Calculated properties

## Zr2Ir (I4/mcm)
WC results
DOS near E_F (about ±0.2 eV): 1.099 states/eV per atom

## Ag2Al (C2/m)
SG4 results
mean atomic volume: 16 A^3/atom

## Ba2MgAl7 (P-4m2)
r²SCAN results
ρ × λ (worst axis): 130 ×10⁻¹⁶ Ω m²

## B2 VTc(110)/δ-ZnCl2(010)
r2SCAN+rVV10 results
remark: this method failed a lab check: work of separation
interface separation energy: 1.51 J m-2

## 4H-Ag, -1% biaxial strain parallel to (0001)
optB88-vdW results
DOS near E_F (about ±0.2 eV): 0.272 states/eV per atom
⟨v_F⟩: 14.00 10⁵ m/s
direction-averaged in-plane stress σ_ip (positive for tension): -2.131 GPa

## MgCdTe2 (P-4m2)
GGA-PBEsol results
average κ_L at 300 K: 5.007 W/(m K)
lattice thermal conductivity κ_⊥ (normal to c) at 300 K: 5.191 W/(m K)
c-axis phonon thermal conductivity κ_ph at T = 300 K: 4.639 W/(m K)
mean κ_lat of the monoisotopic crystal at T = 300 K: 5.104 W/(m K)

## PdNi2AgSn2 (Cmmm), +2.4% biaxial strain parallel to (100)
AM05 results
DOS near E_F (about ±0.2 eV): 0.501 states/eV per atom
E(ε) − E(0): 9.468 meV atom⁻¹
direction-averaged in-plane stress σ_ip (positive for tension): 3.777 GPa

## Rh4CuAl3 (R-3m)
r²SCAN results
B_0: 214 GPa

## Zr3RhIrIn3 (P-6)
r²SCAN results
ω_p (E ∥ a): 2.4 eV
plasma energy along the c axis: 4.9 eV

## La8NSe4S3 (R-3m)
r2SCAN+rVV10 results
4p-projected electron count per Se site in the occupied bands: 4.5
E_F-referenced center of mass of the occupied Se 4p partial DOS: -4.11 eV
3p-projected electron count per S site in the occupied bands: 4.4
E_F-referenced center of mass of the occupied S 3p partial DOS: -4.69 eV

## C6H8AgIN2 (P-1)
r2SCAN+rVV10 and r2SCAN results
strongest IR peak position: 3290 cm⁻¹
intensity of the strongest IR band: 636 km/mol
summed IR intensity ΣI_IR: 1966 km/mol
ω_LO,max: 3502 cm⁻¹

## MoRh4 (C2/m), W substituting for Mo, 1 in 6
r²SCAN results
a-axis lattice constant: 8.547 Å
lattice parameter b: 3.838 Å
length of lattice vector c: 6.044 Å
mean dopant–neighbour distance over the 12 closest atoms: 2.697 Å
change in average atomic volume: 0.059 %